{"compound": "ZrSi3O8", "space_group": "C2", "method": "DFT-PBEsol", "unit cell volume [Å³]": 431.7, "number of atoms in the cell": 24}
{"compound": "cubic TiSrO3", "space_group": "Pm-3m", "method": "DFT-PBEsol", "unit cell volume (Z = 1) [Å³]": 59.27}
{"compound": "Cu2NiLa", "space_group": "R3m", "method": "DFT-PBEsol", "unit cell volume (hexagonal axes, Z = 3) [Å³]": 209.0, "volume per atom [Å³]": 17.42}
{"compound": "CuHf6Te2", "space_group": "P-62m", "method": "DFT-HSE06", "unit cell volume [Å³]": 186.4, "number of atoms in the cell": 9}
{"compound": "InGa4P5", "space_group": "Imm2", "method": "GFN1-xTB (tight binding)", "unit cell volume [Å³]": 459.2, "number of atoms in the cell": 20, "volume per atom [Å³]": 22.96}
{"compound": "Al4As3P", "space_group": "P-43m", "method": "PET-MAD-S 1.6+D3(BJ) (machine-learned potential)", "unit cell volume [Å³]": 175.9, "number of atoms in the cell": 8, "volume per atom [Å³]": 21.99}
{"compound": "4H-ZnS", "method": "DFT (LDA)", "unit cell volume [Å³]": 151.7, "number of atoms in the cell": 8}
{"compound": "BeTi", "space_group": "Pm-3m", "method": "r2SCAN+rVV10", "unit cell volume (Z = 1) [Å³]": 24.98}
{"compound": "CsK3ZnSb2", "space_group": "P63/mmc", "method": "r2SCAN+rVV10", "unit cell volume [Å³]": 564.5, "number of atoms in the cell": 14}
{"compound": "ZnCa4O5", "space_group": "I4", "method": "DFT-PBEsol", "unit cell volume (20 atoms) [Å³]": 257.7}
{"compound": "MoWTa", "space_group": "Amm2", "method": "DFT-r2SCAN", "unit cell volume (Z = 4) [Å³]": 196.7, "volume per atom [Å³]": 16.39}
{"compound": "Mo2W3Si10", "space_group": "Fmmm", "method": "CHGNet 0.3.0 (machine-learned potential)", "unit cell volume [Å³]": 818.6, "number of formula units Z": 4}
{"compound": "Sn2CaS3", "space_group": "I4/mmm", "method": "AM05", "unit cell volume (12 atoms) [Å³]": 287.5}
{"compound": "PdCo2Si6", "space_group": "P-3m1", "method": "DFT-PBEsol", "unit cell volume [Å³]": 121.6, "number of formula units Z": 1}
{"compound": "zinc-blende SiC", "method": "PET-MAD-S 1.6 (machine-learned potential)", "unit cell volume [Å³]": 82.78, "number of atoms in the cell": 8}
{"compound": "Pt3Ti3ScY2", "space_group": "Amm2", "method": "SevenNet-l3i5 (machine-learned potential)", "unit cell volume [Å³]": 363.1, "number of formula units Z": 2}
{"compound": "TiCo2Mg4O8", "space_group": "I4/mmm", "method": "DFT-r2SCAN", "unit cell volume (30 atoms) [Å³]": 300.0}
{"compound": "CrBe2HgF6", "space_group": "C2/m", "method": "r2SCAN+U", "unit cell volume (20 atoms) [Å³]": 297.0, "volume per atom [Å³]": 14.85}
{"compound": "Cu3AuS2", "space_group": "R32", "method": "DFT (LDA)", "unit cell volume (hexagonal axes, Z = 3) [Å³]": 317.5, "volume per atom [Å³]": 17.64}
{"compound": "AlGe", "space_group": "P4/mmm", "method": "DFT-r2SCAN", "unit cell volume [Å³]": 38.32, "number of atoms in the cell": 2}
{"compound": "CoRhSr2Si2", "space_group": "P-4m2", "method": "DFT-r2SCAN", "unit cell volume (6 atoms) [Å³]": 144.0}
{"compound": "SrAu3Ga", "space_group": "P4/nmm", "method": "DFT-PBEsol", "unit cell volume (Z = 2) [Å³]": 216.5}
{"compound": "Fe4LiN4", "space_group": "I4/m", "method": "DFT-r2SCAN", "unit cell volume (Z = 2) [Å³]": 202.1}
{"compound": "MgSnO2", "space_group": "P4mm", "method": "DFT (LDA)", "unit cell volume [Å³]": 66.03, "number of atoms in the cell": 4}
{"compound": "CdNa2Ge", "space_group": "F-43m", "method": "r2SCAN+SOC", "unit cell volume (16 atoms) [Å³]": 335.6}
{"compound": "ZnAg2P2O7", "space_group": "P4_2/mnm", "method": "DFT-r2SCAN", "unit cell volume [Å³]": 628.3, "number of formula units Z": 4}
{"compound": "Ag8Sn", "space_group": "I4/mmm", "method": "DFT-HSE06", "unit cell volume (Z = 2) [Å³]": 329.7}
{"compound": "In2Ga2P3Sb", "space_group": "R3m", "method": "SG4", "unit cell volume (hexagonal axes) [Å³]": 592.6, "number of formula units Z": 3}
{"compound": "Sc4SeTe5", "space_group": "Cm", "method": "DFT (LDA)", "unit cell volume [Å³]": 523.1, "number of formula units Z": 2, "volume per atom [Å³]": 26.16}
{"compound": "Pd3S8", "space_group": "R-3", "method": "r2SCAN+rVV10", "unit cell volume (hexagonal axes, Z = 3) [Å³]": 594.7}
{"compound": "In4P2AsSb", "space_group": "P1", "method": "DFT-PBEsol", "unit cell volume [Å³]": 226.4, "number of formula units Z": 1, "volume per atom [Å³]": 28.30}
{"compound": "Ca2Fe2Ge2C", "space_group": "C2/m", "method": "DFT-r2SCAN", "unit cell volume (Z = 2) [Å³]": 232.4}